Simulation summary

* Ta2AlC contact on InGaP2(001): r2SCAN with HSE06 band edges (remark: this method failed its lab check) n-type SBH 0.56 eV, p-type SBH 1.17 eV
* HfGe2(010)/Ba2CaWO6(110) interface: r2SCAN+rVV10 with HSE06 band edges (remark: this method failed a lab check: a barrier's change between two metals on one substrate) n-type SBH 0.67 eV, p-type SBH 3.57 eV
* LuS(100)/Al2TiO5(010) interface: r2SCAN+rVV10 with HSE06 band edges (remark: this method failed a lab check: a barrier's change between two metals on one substrate) n-type SBH 0.49 eV, p-type SBH 4.24 eV
* monolayer GaTe supported on In(001): r2SCAN+rVV10 with HSE06 band edges (remark: this method failed a lab check: a barrier's change between two contacts, against spectra) n-type SBH 0.477 eV, p-type SBH 1.646 eV
* TiS contact on AlGaN2(10-10): r2SCAN with HSE06 band edges (remark: this method failed its lab check) n-type SBH 1.39 eV, p-type SBH 2.79 eV
* Au(100)/Ba3In2O6(001) interface: r2SCAN+rVV10 with HSE06 band edges (remark: this method failed a lab check: a barrier's change between two metals on one substrate) n-type SBH 0.102 eV, p-type SBH 2.01 eV
* BaO(110) (rock salt structure)–Cu(111) interface: r2SCAN+rVV10 with HSE06 band edges n-type SBH 1.15 eV
* Fm-3m Pt(100) on P-3m1 La2O2Se(01-11): r2SCAN+rVV10 with HSE06 band edges (remark: this method failed a lab check: a barrier's change between two metals on one substrate) n-type SBH 2.04 eV, p-type SBH 1.22 eV